{"formula": "2H-Ag", "xc": "DFT-PBE", "remark": "doubtful", "mean Fermi velocity [10⁵ m/s]": 13.39}